Computed values

We ran DFT-r2SCAN on gold indium gallium antimonide (Au3InGaSb) in P2_1/m, #11 and found that its unit cell volume is 247.3 Å³ and its number of formula units Z is 2.

When the Cu-Pt compound CuPt in Pmma, #51 is calculated with PET-OMat-S (machine-learned potential), the volume of the conventional unit cell is 55.23 Å³ and the number of atoms in the cell is 4.

We ran r2SCAN+rVV10 on potassium cobalt selenide (K2CoSe2) in Ibam, #72 and found that its cell volume is 563.4 Å³ and its number of formula units Z is 4.

We ran r2SCAN+rVV10 on Ba2Bi2Se5 in P-3m1 and found that its unit cell volume (9 atoms) is 286.7 Å³.

We ran DFT-PBE on scandium indium nitride (ScInN2) in P3m1, #156 and found that its cell volume V is 61.18 Å³, its number of formula units Z is 1 and its volume per atom is 15.29 Å³.

When ordered PbTe0.75Se0.25 in Pm-3m, #221 is calculated with DFT (LDA), the cell volume V (8 atoms) is 253.9 Å³ and the volume per atom is 31.74 Å³.

When Rb2TaO3(OH) in P1, #1 is calculated with DFT-r2SCAN, the conventional cell volume (Z = 1) is 120.2 Å³.

We ran DFT-PBEsol on TaSbO5 in I4mm and found that its volume of the conventional unit cell (Z = 2) is 257.8 Å³ and its volume per atom is 18.41 Å³.

We ran SevenNet-l3i5 (machine-learned potential) on Pb3Tl2O5F2 in I4/mmm, #139 and found that its unit cell volume (Z = 2) is 419.3 Å³.

When Cu2ScInW4O16 in C2, #5 is calculated with DFT-r2SCAN, the unit cell volume (Z = 2) is 550.7 Å³ and the volume per atom is 11.47 Å³.

When the Na-Mg-Bi compound NaMgBi in Pnma, #62 is calculated with HSE06+D3, the cell volume V (12 atoms) is 309.0 Å³ and the volume per atom is 25.75 Å³.

We ran r2SCAN+rVV10 on HgTi2Si2N5 in P-6m2 and found that its unit-cell volume (Z = 1) is 116.6 Å³ and its volume per atom is 11.66 Å³.